First-principles data

YZn/c-BN(001) contact; r²SCAN with HSE06 band edges (remark: this method failed its lab check); Φ<sub>Bn</sub> 3.19 eV; Φ<sub>Bp</sub> 2.59 eV